r²SCAN+rVV10 run on triclinic C38H24Co2N6O10 in P-1 finished: magnetization = 0.090 T
r²SCAN+rVV10 run on orthorhombic Ce3LaO4Br4 in Amm2 finished: magnetization = 0.14 T
r²SCAN+U run on triclinic V3O5F in P-1 finished: magnetization = 0.50 T
DFT (r2SCAN) run on tetragonal Zr2Mg4Sc in I4/mmm finished: magnetization = 0.043 T, spin polarization at the Fermi level = 26 %
r²SCAN+U run on orthorhombic Ti2FeBa4O10 in Cmce finished: magnetization = 0.094 T
DFT (r2SCAN) run on orthorhombic CoCu2BaSe4 in Ama2 finished: magnetization = 0.11 T, spin polarization at the Fermi level = 9 %
r²SCAN+U run on triclinic W3V5O20 in P-1 finished: magnetization = 0.099 T
DFT (r2SCAN) run on tetragonal Mn2TaHf in P4/mmm finished: magnetization = 0.11 T, spin polarization at the Fermi level = -53 %
r²SCAN+U run on rhombohedral NpZn2RbCl8 in R-3 finished: magnetization = 0.14 T
r²SCAN+rVV10 run on orthorhombic MgCa4N in Cmcm finished: magnetization = 0.019 T, spin polarization at the Fermi level = -47 %
DFT (r2SCAN) run on tetragonal Pt9FeCr2 in P4/mmm finished: magnetization = 0.74 T, spin polarization at the Fermi level = 42 %
DFT (r2SCAN) run on YZnF6 in Fm-3m finished: magnetization = 0.086 T, spin polarization at the Fermi level = -100 %
DFT (r2SCAN) run on monoclinic TiCrLi2Se4 in P2/m finished: magnetization = 0.31 T, spin polarization at the Fermi level = 100 %
r²SCAN+rVV10 run on Y10NiSb5 in Pmc21 finished: magnetization = 0.060 T, spin polarization at the Fermi level = -9 %
DFT (r2SCAN) run on orthorhombic WSr3N3 in Cmcm finished: magnetization = 0.053 T, spin polarization at the Fermi level = 29 %
DFT (r2SCAN) run on orthorhombic GaIrNi14 in Amm2 finished: magnetization = 0.66 T, spin polarization at the Fermi level = -64 %